Calculated properties

crystal; space group; theory; result
Mg2ZnO3; C2/m; GGA-PBEsol; unit cell volume (Z = 4) 227.2 Å³
Ac2MgSb4; #115; r²SCAN; "unit cell volume 232.7 Å³; number of formula units Z 1"
Ta2Ni2Sn; Cmmm; GGA-PBEsol; "unit cell volume 151.9 Å³; number of atoms in the cell 10"
Li2TlPuCl8; #65; r2SCAN+rVV10; "volume of the conventional unit cell 595.9 Å³; number of formula units Z 2"
BaZn2Al2Ga3; #8; PET-MAD-S 1.6 (machine-learned potential); "volume of the unit cell 319.3 Å³; number of formula units Z 2"
GaAl6P6As; R3m; GFN1-xTB (tight binding); "unit cell volume (hexagonal axes) 906.4 Å³; number of formula units Z 3"
Pt9AlGa2; #164; HSE; "volume of the conventional unit cell 177.0 Å³; number of formula units Z 1; volume per atom 14.75 Å³"
FrPb2Ta3O10; #38; r²SCAN; "unit cell volume 491.2 Å³; number of formula units Z 2"